Simulation summary

Calculations on AgHg2AlSe4 (space group No. 121) with r²SCAN+rVV10 yield a net moment per formula unit of 0.00 μB. With r²SCAN+rVV10, we obtain for Li3NbO4 (lithium orthoniobate) (space group No. 31) a net moment per formula unit of 0.00 μB. Calculations on Ti3Ge2C2 (space group R-3m) with r²SCAN yield a net moment per formula unit of 0.00 μB. With r²SCAN, we obtain for NaFeB2O6 (space group No. 15) a net moment per formula unit of 0.00 μB. With r²SCAN+rVV10, we obtain for MnNi2Al (space group No. 225) a net moment per formula unit of 4.83 μB. Calculations on UON (space group P4/nmm) with r²SCAN yield a net moment per formula unit of 1.00 μB. With GGA-PBE, we obtain for LaPtSi (space group No. 109) a net moment per formula unit of 0.00 μB. With r²SCAN+rVV10, we obtain for TiWO4 (space group No. 63) a net moment per formula unit of 0.00 μB. Calculations on W2CrTe4Se2 (space group No. 156) with r²SCAN (remark: another spin order may be lower) yield a net moment per formula unit of 2.08 μB. Calculations on PtCo3 (space group No. 44) with r²SCAN yield a net moment per formula unit of 6.01 μB. With r²SCAN+rVV10, we obtain for Sb2B3N3Te3 (space group No. 150) a net moment per formula unit of 0.00 μB. Calculations on VFe2Pd6 (space group No. 69) with GGA-PBEsol (remark: doubtful) yield a net moment per formula unit of 5.41 μB. Calculations on Ba12Sr4PbTi15O48 (space group R3m) with r²SCANh yield a net moment per formula unit of 0.00 μB. With r²SCAN, we obtain for YBi2O4Br (space group No. 123) a net moment per formula unit of 0.00 μB. Calculations on Ta3Se2 (space group No. 139) with r²SCAN+rVV10 yield a net moment per formula unit of 0.00 μB. Calculations on Ti2Ag3 (space group No. 139) with LDA (remark: another spin order may be lower) yield a net moment per formula unit of 0.73 μB. Calculations on LiPt3Cd2H (space group No. 123) with r²SCAN yield a net moment per formula unit of 0.00 μB. Calculations on FeTa4S8 (space group No. 194) with r²SCAN+rVV10 yield a net moment per formula unit of 3.34 μB. With HSE06, we obtain for orthorhombic perovskite ScVO3 a net moment per formula unit of 0.00 μB. Calculations on TiTaAl (space group No. 194) with r²SCAN yield a net moment per formula unit of 0.00 μB. With r²SCAN, we obtain for ZrTiVCrGe2 (space group P21/m) a net moment per formula unit of 0.00 μB. Calculations on NaBaAgVSe4 (space group No. 82) with TM (remark: another spin order may be lower) yield a net moment per formula unit of 1.00 μB. Calculations on LaYCCl2 (space group No. 156) with HSE06+D3 yield a net moment per formula unit of 0.00 μB. With GGA-PBE, we obtain for Cs2TlLuF6 (space group Fm-3m) a net moment per formula unit of 0.00 μB.